Simulation summary

Formula  Space group  Method  Log moment slope with log volume  Hydrostatic bulk modulus [GPa]
Mn-Co-Zn compound Mn2Co3Zn3  Pmmm  r²SCAN  0.51  139
HfCoPtZn  F-43m  r²SCAN  0.91  175
Ti-Ir-Bi compound Ti6IrBi  Pm-3  r²SCAN  9.12  140
V-Co-Ir compound V2Co2Ir  P4/mbm  r²SCAN  7.54  240
Eu2MgIrO6  P21/c  r²SCAN  0.15  162
Ti-V-Ru compound Ti4VRu5  P4/mmm  r²SCAN  5.95  232
V-Ir-Pt compound V2Ir3Pt  Cmmm  r²SCAN  3.18  304
AsNV3  Cmcm  r²SCAN  5.50  152
cerium platinum aluminum germanide CePtAl4Ge2  R-3m  r²SCAN  0.68  90.3
HfZr3C2  P-3m1  r²SCAN  -1.99  124
Co-Au-Zn compound CoAuZn2  P4/mmm  r²SCAN  1.30  135
Y-Ti-Co compound YTi4Co5  P4/mmm  r²SCAN  1.84  138
iron titanium sulfide FeTi6S12  C2/m  r²SCAN  1.13  49.5
strontium rhodium titanium oxide Sr2RhTiO6  Fm-3m  r²SCAN  0.18  188
Mo-Cr-Fe compound Mo2CrFe3  R-3m  r²SCAN  2.53  173
lanthanum silver titanium oxide LaAg3Ti4O12  Im-3  r²SCAN  0.38  209